Simulation summary

Q: What does r2SCAN give for IrPd4Pt15 in P4/mmm?
A: The unit-cell volume (20 atoms) is 302.8 Å³ and the volume per atom is 15.14 Å³.